SevenNet-l3i5 (machine-learned potential) gives rhombohedral Sn5C4O (R-3m) a mean atomic volume of 14 A^3/atom.
r²SCAN shifted to the HSE06 gap+SOC gives orthorhombic ScPoI (Pmmn) a calculated absorption edge offset above Eg of 0.56 eV, a direct absorption edge (α = 10 μm⁻¹) of 1.66 eV, an α_dir(589 nm) of 29 per μm and a limiting efficiency of a 0.5-micrometre-thick solar cell based on the direct absorption spectrum of 11.2 %.
DFT (r2SCAN) predicts that monoclinic Pd8ZnAs2 (Cm) has a plasma frequency ωp of 3.82 eV, an RMS Fermi velocity of 4.27 ×10⁵ m/s, a ρλ of 15.1 ×10⁻¹⁶ Ω m², a lowest Drude plasma frequency of 3.38 eV, a maximum plasma frequency of 4.47 eV and a product of resistivity and electron mean free path along the most favourable axis of 11.5 ×10⁻¹⁶ Ω m².
r²SCAN+rVV10 gives monoclinic AuSCl5 (P21/c) a principal component of the electric field gradient at the sulfur site of -22.1 ×10²¹ V/m², a ηQ(S) of 0.50, an absolute value of eQV_zz/h at the sulfur nucleus of 37.0 MHz and a highest-frequency S NQR line of 19.3 MHz.
DFT (r2SCAN) predicts that Ba4PbSbO8 (Cmmm) has a Fermi-level DOS including spin-orbit effects of 0.19 per eV per atom.
DFT (r2SCAN) gives tetragonal V5Rh4Pd (P4/mmm) a N(EF) of 0.90 per eV per atom.
HSE12s gives trigonal Pt2ZnGa2 (P-3m1) a lowest zone-center optical phonon frequency (negative if imaginary) of 92.44 cm^-1.
DFT-PBEsol predicts that the (11-20) facet of hexagonal trinickel carbide (Ni3C) (P6322) (slab thickness = 4.5 Å) has a surface energy per unit area of 2.6 J/m^2.